CeIr2Ge2 (P4/nmm, No. 129) / r²SCAN / E_above_hull 0.0 meV atom⁻¹ / atomisation energy per atom 6.05 eV per atom / total density of states (TDOS) at E<sub>F</sub> 0.68 per eV per atom / Sommerfeld parameter γ from the bare DOS at E<sub>F</sub> 7.95 mJ/(mol K²) / crystal density 12.2 g/cc / SOC-corrected formation energy -0.848 eV per atom
Dy2Co2Al (Immm) / r²SCAN / E_above_hull 6 meV atom⁻¹ / total density of states (TDOS) at E<sub>F</sub> 0.71 per eV per atom / Sommerfeld parameter γ from the bare DOS at E<sub>F</sub> 8.30 mJ/(mol K²) / crystal density 8.44 g/cc / total magnetization excluding 4f moments 0.00 μB per formula unit
Al<sub>5</sub>Ni<sub>3</sub>Co<sub>3</sub>Ge (Cmm2, no. 35) / PBEsol+DMFT / Sommerfeld parameter γ 31.13 mJ/(mol K²)
Ga<sub>2</sub>La<sub>8</sub>Ge (C2/m, no. 12) / r²SCAN / E_above_hull 62 meV atom⁻¹ / atomisation energy per atom 4.15 eV per atom / total density of states (TDOS) at E<sub>F</sub> 0.93 per eV per atom / Sommerfeld parameter γ from the bare DOS at E<sub>F</sub> 24.2 mJ/(mol K²) / crystal density 6.50 g/cc